Calculated properties

Q: What does PBEsol give for Al$_2$SrY (space group Fm$\bar{3}$m, No. 225)?
A: The intrinsic resistivity at 300 K is 36.5 μΩ-cm.

Task: estimate the r2SCAN result for Ba2AuSb (space group P4/mmm).
Answer: intrinsic resistivity at 300 K 79.7 μΩ-cm

Q: What does r2SCAN give for Nb2GaC MAX phase (space group P63/mmc)?
A: The intrinsic resistivity at 300 K is 24.0 μΩ-cm.

Task: estimate the r2SCAN result for Tb$_{2}$GeSiH$_{2}$ (space group Amm2, No. 38).
Answer: intrinsic resistivity at 300 K 23.2 μΩ-cm

Q: What does r2SCAN give for Mo$_8$P$_5$ (space group Pm, No. 6)?
A: The intrinsic resistivity at 300 K is 96.0 μΩ-cm.

Q: What does r2SCAN give for Ti2GeC MAX phase (space group P63/mmc)?
A: The intrinsic resistivity at 300 K is 18.6 μΩ-cm.
In experiments on it, the resistivity is 30 μΩ cm (211 MAX phase, 300 K).

Task: estimate the PBEsol result for CdMg$_2$Ru (space group Imm2, No. 44) (on the lattice of Mg2RuIn).
Answer: intrinsic resistivity at 300 K 21.7 μΩ-cm

Task: estimate the r2SCAN result for Sr2Pd6As3 (space group P-62m).
Answer: intrinsic resistivity at 300 K 27.0 μΩ-cm

Task: estimate the PBEsol with spin–orbit coupling result for ordered W$_{0.5}$Mo$_{0.5}$ (space group Fd$\bar{3}$m, No. 227).
Answer: intrinsic resistivity at 300 K 7.1 μΩ-cm

Q: What does r2SCAN give for ErGa3 (space group Pm-3m)?
A: The intrinsic resistivity at 300 K is 15.0 μΩ-cm.

Q: What does r2SCAN give for AlB$_8$Hf$_2$Ta (space group P6/mmm, No. 191) (on the lattice of TaNb2AlB8)?
A: The intrinsic resistivity at 300 K is 11.9 μΩ-cm.

Q: What does r2SCAN give for CrB-type RhTh?
A: The intrinsic resistivity at 300 K is 14.0 μΩ-cm.

Task: estimate the PBEsol with spin–orbit coupling result for BaPt3Cu2 (space group P6/mmm).
Answer: intrinsic resistivity at 300 K 32.0 μΩ-cm

Task: estimate the r2SCAN result for tetragonal GeP (space group I4mm).
Answer: intrinsic resistivity at 300 K 6.4 μΩ-cm

Q: What does r2SCAN give for CuNdSb$_2$ (space group P4/nmm, No. 129)?
A: The intrinsic resistivity at 300 K is 23.0 μΩ-cm.

Task: estimate the PBEsol result for fcc silver (+0.8% uniaxial strain along [111]).
Answer: intrinsic resistivity at 300 K 1.7 μΩ-cm
As measured, unstrained Ag (Fm-3m) has a resistivity of 1.6 μΩ cm (bulk).

Task: estimate the PBEsol result for AsCuY (space group P$\bar{6}$m2, No. 187).
Answer: intrinsic resistivity at 300 K 36.5 μΩ-cm

Task: estimate the PBEsol result for LaMnSi (space group P4/nmm, No. 129).
Answer: intrinsic resistivity at 300 K 220.0 μΩ-cm

Q: What does r2SCAN give for BaRu4P12 (space group Im-3)?
A: The intrinsic resistivity at 300 K is 87.0 μΩ-cm.

Task: estimate the PBEsol result for AgAl$_2$Au$_2$Sr (space group P$\bar{3}$m1, No. 164).
Answer: intrinsic resistivity at 300 K 12.2 μΩ-cm

Q: What does r2SCAN give for YN2 (space group C2/c)?
A: The intrinsic resistivity at 300 K is 39.0 μΩ-cm.

Task: estimate the PBEsol result for CrPd$_5$ (space group P$\bar{6}$2m, No. 189).
Answer: intrinsic resistivity at 300 K 61.0 μΩ-cm